Computed values

Ba<sub>3</sub>Mg<sub>4</sub>Ge<sub>4</sub> (Immm, no. 71) by r²SCAN => computed band gap 0.00 eV
La<sub>3</sub>BiO<sub>7</sub> (Cmcm, no. 63) by r²SCAN => computed band gap 1.91 eV
Sc<sub>3</sub>Ru<sub>2</sub>Au(101) surface (P4/mmm, no. 123), t<sub>film</sub> = 12.3 Å by r2SCAN+SOC => computed band gap 0.00 eV
Sr<sub>2</sub>Pd<sub>4</sub>BiAs<sub>3</sub> (P-4m2, no. 115) by r²SCAN => computed band gap 0.00 eV